Simulation summary

| Compound | Theory | Poisson's ratio (Hill average) | Longitudinal speed of sound in a polycrystal [km/s] | Transverse speed of sound in a polycrystal [km/s] | Elastic Debye temperature [K] |
|---|---|---|---|---|---|
| antifluorite Li₂O | GGA-PBE | 0.175 | 9.197 | 5.772 | 934.6 |